First-principles data

SrAg2O2 (space group I41/amd) / r²SCAN / ρ: 6.68 g cm⁻³ / atomization energy per atom: 3.92 eV/atom
VSeBr (space group I-4m2) / r²SCAN / ρ: 4.93 g cm⁻³ / energy relative to competing phases: 10 meV per atom / atomization energy per atom: 3.92 eV/atom
NaGe3P3 (space group Pmc21) / r²SCAN / ρ: 3.48 g cm⁻³ / energy relative to competing phases: -19 meV per atom / atomization energy per atom: 3.49 eV/atom
ordered CaS0.75Se0.25 (space group Pm-3m) / r²SCAN / ρ: 2.917 g cm⁻³ / average nearest-neighbour interatomic distance: 2.879 Å / unit-cell parameter a: 5.759 Å / average distance from the Ca site to its 6 nearest neighbors: 2.879 Å